Calculated properties

| formula | method | result |
|---|---|---|
| monolayer Sb2Te3 on Al(110) | r²SCAN+rVV10 | unrelaxed interfacial cleavage energy 0.748 J m-2; interfacial separation d_int 2.52 Å; work function Φ of the contact 4.11 eV |
| AuAl2(111)–1L-HfSe2 interface | r²SCAN+rVV10 | unrelaxed interfacial cleavage energy 0.672 J m-2; interfacial separation d_int 2.53 Å; work function Φ of the contact 4.47 eV; vacuum level (VL) shift due to the added sheet 0.404 eV |